{"compound": "Fr2KYCl6 (francium potassium yttrium chloride)", "space_group": "I4/m", "method": "r²SCAN+rVV10", "magnetic moment [μB per formula unit]": 0.00}